[PET-OMat-S (machine-learned potential)] CoPd6Si7 (P4/mmm): lowest ω_opt(Γ) (< 0 if imaginary) = 21.75 cm^-1
[PET-OMat-S (machine-learned potential)] TaLi3S4 (P-43m): lowest ω_opt(Γ) (< 0 if imaginary) = 95.54 cm^-1
[DFT (PBEsol)] enargite-type copper(I) tetrathiophosphate, -0.8% isotropic strain within the (001) plane: lowest ω_opt(Γ) (< 0 if imaginary) = 65.39 cm^-1
[DFT (PBEsol)] Zn2Ag2ZrSr (P-3m1): lowest ω_opt(Γ) (< 0 if imaginary) = 74.82 cm^-1, basal-plane resistivity due to electron-phonon scattering at room temperature = 23.19 uOhm cm, c-axis resistivity due to electron-phonon scattering at room temperature = 122.6 uOhm cm, λep = 0.429, electron MFP at room temperature = 5.203 nm
[DFT (PBEsol)] LaPtSbO6 (P312): lowest ω_opt(Γ) (< 0 if imaginary) = 118.6 cm^-1, ε∞ (isotropic average) = 4.985, static refractive index n(0) averaged over directions = 2.233, ne − no = -0.232
[SG4] GeSi6C (P3m1): lowest ω_opt(Γ) (< 0 if imaginary) = 54.08 cm^-1
[r2SCAN meta-GGA] Ni2CoMgC (P4/mmm): lowest ω_opt(Γ) (< 0 if imaginary) = 130.9 cm^-1
[PET-MAD-S 1.6 (machine-learned potential)] YCuIn3 (I4mm): lowest ω_opt(Γ) (< 0 if imaginary) = 51.30 cm^-1
[rev-vdW-DF2] gamma-TiAl (P4/mmm): lowest ω_opt(Γ) (< 0 if imaginary) = 257.0 cm^-1
[DFT (PBEsol)] GaSc3 (I4/mmm): lowest ω_opt(Γ) (< 0 if imaginary) = 68.06 cm^-1
[HSE06+D3(BJ)] tungsten sulfide tetrachloride (P-1), 0.5 GPa: lowest ω_opt(Γ) (< 0 if imaginary) = 48.52 cm^-1
[DFT-LDA] α-NaFeO2-type SrHfN2 (R-3m): lowest ω_opt(Γ) (< 0 if imaginary) = 102.3 cm^-1
[r2SCAN meta-GGA] KGeSb (P63mc): lowest ω_opt(Γ) (< 0 if imaginary) = 36.30 cm^-1
[SevenNet-0+D3(BJ) (machine-learned potential)] InGaBi2S2 (Cm), +3.38% shear strain between [001] and [010]: lowest ω_opt(Γ) (< 0 if imaginary) = 23.63 cm^-1
[DFT (PBEsol)] TlFr4Br5 (I4): lowest ω_opt(Γ) (< 0 if imaginary) = 24.11 cm^-1, ε∞ (isotropic average) = 3.060, static refractive index n(0) averaged over directions = 1.749, ne − no = -0.017
[DFT (PBEsol)] CoLuGe3 (I4mm): lowest ω_opt(Γ) (< 0 if imaginary) = 77.84 cm^-1
[vdW-DF3-opt2] KNa2VO4 (I-42m), at 5 GPa: lowest ω_opt(Γ) (< 0 if imaginary) = 143.4 cm^-1
[DFT (PBEsol)] AlBP2 (R3m), +1.2% shear strain between [1-100] and [0001]: lowest ω_opt(Γ) (< 0 if imaginary) = 129.6 cm^-1, ε∞ (isotropic average) = 9.948, static refractive index n(0) averaged over directions = 3.154
[DFT (PBEsol)] PdBa2O4 (Cmmm): lowest ω_opt(Γ) (< 0 if imaginary) = 66.94 cm^-1
[DFT (PBEsol)] ordered Cd0.25Zn0.75S0.75Te0.25 (P3m1), ε = +1.5% along [1-100], all other strain components zero: lowest ω_opt(Γ) (< 0 if imaginary) = 37.60 cm^-1
[Stillinger-Weber (force field)] Hg3S2Se (Imm2): lowest ω_opt(Γ) (< 0 if imaginary) = 59.60 cm^-1
[rVV10] CNH6F (R3m), +1.5% biaxial strain in the (0001) plane: lowest ω_opt(Γ) (< 0 if imaginary) = 132.0 cm^-1
[DFT (PBEsol)] Al2AgRu3Ti2 (P4/mmm): lowest ω_opt(Γ) (< 0 if imaginary) = 86.01 cm^-1, basal-plane resistivity due to electron-phonon scattering at room temperature = 13.04 uOhm cm, c-axis resistivity due to electron-phonon scattering at room temperature = 47.11 uOhm cm, λep = 0.234, electron MFP at room temperature = 23.32 nm
[HISS] indium orthotantalate (I41/a), lattice fixed to that of BiTaO4: lowest ω_opt(Γ) (< 0 if imaginary) = -68.58 cm^-1
[rigid-ion Morse (force field)] magnesium titanium trioxide (C2/m) (remark: doubtful: it relaxed to a cell whose proportions differ from the given one's by over 8%): lowest ω_opt(Γ) (< 0 if imaginary) = 122.1 cm^-1
[DFT (PBEsol)] PdBaP (P-6m2): lowest ω_opt(Γ) (< 0 if imaginary) = 98.04 cm^-1, basal-plane resistivity due to electron-phonon scattering at room temperature = 21.66 uOhm cm, c-axis resistivity due to electron-phonon scattering at room temperature = 473.1 uOhm cm, λep = 0.526, electron MFP at room temperature = 5.423 nm
[MACE-MPA-0 (machine-learned potential)] Ag2ThSr2S5 (C2/m): lowest ω_opt(Γ) (< 0 if imaginary) = 39.39 cm^-1
[r2SCAN meta-GGA] TaBiSr2O6 (Fm-3m): lowest ω_opt(Γ) (< 0 if imaginary) = -204.7 cm^-1
[PET-MAD-S 1.6 (machine-learned potential)] InTa3 (P4/mmm), +2.4% isotropic strain within the (100) plane: lowest ω_opt(Γ) (< 0 if imaginary) = 100.3 cm^-1
[DFT (PBEsol)] MgH2 (Fm-3m): lowest ω_opt(Γ) (< 0 if imaginary) = 716.6 cm^-1
[r2SCAN meta-GGA] CdSc3O (Pm-3m): lowest ω_opt(Γ) (< 0 if imaginary) = 143.5 cm^-1
[r2SCAN meta-GGA] ordered In0.6Ga0.4P0.4Sb0.6 (R3m), [0001] axis strained uniaxially by +1%: lowest ω_opt(Γ) (< 0 if imaginary) = 29.28 cm^-1